Within r2SCAN, Ti5SnSi2 (space group I4/mcm) is found to have an energy above the hull (EAH) of 34 meV/atom, a cohesive energy per atom of 5.15 eV atom⁻¹, an electronic DOS g(EF) of 0.76 per eV per atom, a bare Sommerfeld coefficient of 14.24 mJ/(mol K²), a mass density of 5.17 g/cc and a heat of formation with spin-orbit effects included of -0.646 eV atom⁻¹.

Sc3Pt2Si3 (space group Cmcm) was studied in r2SCAN, where its energy above the hull (EAH) equals 13 meV/atom, its cohesive energy per atom equals 5.85 eV atom⁻¹, its electronic DOS g(EF) equals 0.30 per eV per atom, its bare Sommerfeld coefficient equals 5.76 mJ/(mol K²), its mass density equals 7.40 g/cc and its heat of formation with spin-orbit effects included equals -1.159 eV atom⁻¹.